First-principles data

Within r2SCAN, Sr7Sn3N2 (space group Cmmm) is found to have a convex hull distance ΔE_hull of 0.0 meV/atom, a cohesive energy E_c of 3.47 eV atom⁻¹, a density of states at the Fermi energy of 0.13 per eV per atom, an unrenormalised electronic heat capacity coefficient of 3.6 mJ/(mol K²), a mass density of 4.74 g/cm^3 and an E_form (SOC) of -0.808 eV atom⁻¹.

Y3MgPd2 (space group P4/mmm) was studied in r2SCAN, where its convex hull distance ΔE_hull equals 47 meV/atom, its cohesive energy E_c equals 4.33 eV atom⁻¹, its density of states at the Fermi energy equals 0.71 per eV per atom, its unrenormalised electronic heat capacity coefficient equals 10.02 mJ/(mol K²) and its mass density equals 5.91 g/cm^3.

TaVPt6 (space group Cmmm) (+2.4% biaxial strain in the (001) plane, other dimensions held) was studied in PBEsol+DMFT, where its γ equals 18.192 mJ/(mol K²).

Ti2MoIr2CoAl2 (space group P-4m2) was studied in PBEsol+DMFT, where its γ equals 22.496 mJ/(mol K²).

co-substituted AuAl (Ag on 1/12 Au sites, Zn on 4/12 Al sites) was studied in r2SCAN, where its volume change on formation from the elements equals 3.29 %, its formation energy relative to the pure elements equals -0.333 eV/atom and its energy above competing phases equals 0.0038 eV/atom.

Ru5Sn2Si (space group I4/mmm) was studied in PBEsol+DMFT, where its γ equals 29.152 mJ/(mol K²).

Within PBEsol+DMFT, δ-titanium nitride (TiN) is found to have a γ of 2.330 mJ/(mol K²). As measured, TiN (Fm-3m) has a Sommerfeld coefficient of 2.5 mJ/(mol K²) (low-temperature specific heat).

Sc6SiSe3S2 (space group C2/m) was studied in r2SCAN, where its convex hull distance ΔE_hull equals 12 meV/atom, its cohesive energy E_c equals 5.32 eV atom⁻¹, its density of states at the Fermi energy equals 0.44 per eV per atom, its unrenormalised electronic heat capacity coefficient equals 12.4 mJ/(mol K²) and its mass density equals 4.24 g/cm^3.

Within r2SCAN, Hf3N2 (space group R3m) is found to have a convex hull distance ΔE_hull of 107 meV/atom, a cohesive energy E_c of 7.23 eV atom⁻¹, a density of states at the Fermi energy of 0.48 per eV per atom, an unrenormalised electronic heat capacity coefficient of 5.65 mJ/(mol K²), a mass density of 13.46 g/cm^3 and an E_form (SOC) of -1.503 eV atom⁻¹.

Ru2CrSn (space group Fm-3m) was studied in r2SCAN, where its convex hull distance ΔE_hull equals 0.0 meV/atom, its cohesive energy E_c equals 4.98 eV atom⁻¹, its density of states at the Fermi energy equals 0.04 per eV per atom, its unrenormalised electronic heat capacity coefficient equals 0.36 mJ/(mol K²), its mass density equals 10.44 g/cm^3 and its E_form (SOC) equals -0.141 eV atom⁻¹.

Within r2SCAN, Pd2PtAl2 (space group Cmc21) is found to have a convex hull distance ΔE_hull of 74 meV/atom, a cohesive energy E_c of 5.08 eV atom⁻¹, a density of states at the Fermi energy of 0.30 per eV per atom, an unrenormalised electronic heat capacity coefficient of 3.50 mJ/(mol K²), a mass density of 10.43 g/cm^3 and an E_form (SOC) of -0.854 eV atom⁻¹.

Within r²SCAN+rVV10, La2SnO (space group P4/nmm) is found to have a convex hull distance ΔE_hull of 0.0 meV/atom, a cohesive energy E_c of 5.81 eV atom⁻¹, a density of states at the Fermi energy of 0.27 per eV per atom, an unrenormalised electronic heat capacity coefficient of 2.56 mJ/(mol K²), a mass density of 6.51 g/cm^3 and an E_form (SOC) of -2.120 eV atom⁻¹.

Within r²SCAN+rVV10, amorphous Si92O8 (at.%, density 2.261 g/cm³) (remark: a learned potential made the glass) is found to have a vibrational entropy S_vib at 300 K of 2.43 k_B per atom and a zero-point energy of 62.0 meV/atom.

Within r2SCAN, Fe3Co4Al (space group P4/mmm) is found to have a mean atomic volume V_at (T = 300 K) of 11.55 Å3/atom, a ρ(300 K) of 7.73 g/cm^3, a static bulk modulus of 202 GPa, a bulk modulus at 0 K of 198 GPa, a bulk modulus at 300 K of 194 GPa and an isobaric heat capacity at 300 K of 180.8 J/(mol K).

Within PBEsol+DMFT, Rh3Pt (space group I4/mmm) is found to have a γ of 15.352 mJ/(mol K²).

UFeZn2 (space group P21/m) was studied in r²SCAN, harmonic, where its r2SCAN ratio of the top to the bottom of the first phonon gap (1 if gapless) equals 1.04, its E_ZPE (r2SCAN) equals 29.6 meV/atom and its r2SCAN phonon entropy S_ph(298 K) equals 138.8 J/(mol K).